{"compound": "Sr2TaN3", "space_group": "C2/c", "system": "Ta interstitial, in the growth that favours it most", "method": "r²SCAN with HSE06 band edges", "formation energy for E_F in the middle of the band gap [eV]": 2.85}
{"compound": "Ag2SiO3", "space_group": "P212121", "method": "DFT (PBEsol)", "electron effective mass [mₑ]": 0.58}
{"compound": "Na4BeP2", "space_group": "R-3m", "method": "DFT (r2SCAN)", "average volume per atom [A^3/atom]": 23.3}
{"compound": "Zr3S4Te2", "space_group": "P3m1", "system": "-1% biaxial strain in the (0001) plane", "method": "r²SCAN+D3(BJ)", "lowest optical phonon frequency at Γ (imaginary shown as negative) [cm⁻¹]": 20.72}
{"compound": "Ta3Nb2CN4", "space_group": "P-6m2", "method": "DFT (r2SCAN)", "remark": "doubtful: two programs disagree under PBEsol", "calculated density [g/cc]": 12.10}
{"compound": "Ni2BiTe", "space_group": "Pbcm", "method": "DFT (r2SCAN)", "zz component of the Bi electric-field-gradient tensor in its principal axis system [×10²¹ V/m²]": 19.9, "electric field gradient asymmetry η at the bismuth nucleus": 0.32, "unsigned quadrupole coupling constant (QCC) of Bi [MHz]": 203, "highest NQR transition frequency for Bi [MHz]": 33.6, "zz component of the Te electric-field-gradient tensor in its principal axis system [×10²¹ V/m²]": 1.60, "electric field gradient asymmetry η at the tellurium nucleus": 0.62}
{"compound": "Ca2Pd2Si", "space_group": "C2/c", "method": "DFT (r2SCAN)", "perceptual lightness L*": 82, "a* value": -2, "b*": 7, "C* (CIELAB color)": 7}
{"compound": "CuInSe2(110) (I-42d)/ZnSnAs2(110) (I-42d) junction", "method": "r²SCAN+rVV10 with HSE06 band edges", "remark": "not checked against measurements", "VBM of CuInSe2 relative to ZnSnAs2 [eV]": -0.34, "CBM of CuInSe2 relative to ZnSnAs2 [eV]": -0.24}
{"compound": "GdVO4", "space_group": "P4/nbm", "system": "-2% uniaxial strain along [110]", "method": "DFT (r2SCAN)", "magnetization M [Bohr magnetons per atom]": 1.17}
{"compound": "Ba2PdAuP2", "space_group": "P-6m2", "method": "r²SCAN+rVV10", "occupation n_3p per P atom": 4.4, "occupied P 3p band center relative to the Fermi level [eV]": -2.54}
{"compound": "MgV2Ni9", "space_group": "P4/mmm", "method": "DFT (r2SCAN)", "absorption cross section per unit volume of a small sphere in water from 400 to 700 nm [μm²/μm³]": 8.8, "absorption cross section per unit volume of a small sphere in water from 700 to 1350 nm [μm²/μm³]": 2.1}
{"compound": "Ti2Cr", "space_group": "I4/mmm", "system": "(101) slab, 8.7 Å film", "method": "DFT (r2SCAN)", "workfunction [eV]": 3.50}